crystal; space group; method; result
Tl₂Hf(BO₃)₂; R3̄m, No. 166; HSE; "unit cell volume (hexagonal axes) 510.2 Å³; number of formula units Z 3"
CaIn₂Te₄; I422, No. 97; HSE; "unit cell volume (Z = 2) 479.7 Å³; volume per atom 34.26 Å³"
corundum-type chromium(III) oxide; -; revPBE; "unit cell volume (hexagonal axes) 298.2 Å³; number of formula units Z 6"
Cu6Pb; R-3m; HSE; "unit cell volume (hexagonal axes, Z = 3) 296.5 Å³; volume per atom 14.12 Å³"
BeB₂O₄; Pc, No. 7; r²SCAN; "unit cell volume (Z = 2) 98.28 Å³; volume per atom 7.020 Å³"
NbTa₂ReSe₈; P3m1, No. 156; rev-vdW-DF2; unit cell volume (Z = 1) 259.4 Å³
Sr₂CuSbI₂; R3m, No. 160; r²SCAN+rVV10; "unit cell volume (hexagonal axes, 18 atoms) 623.9 Å³; volume per atom 34.66 Å³"
ZrMoN₂; P6̄m2, No. 187; vdW-DF-cx; "unit cell volume (4 atoms) 50.91 Å³; volume per atom 12.73 Å³"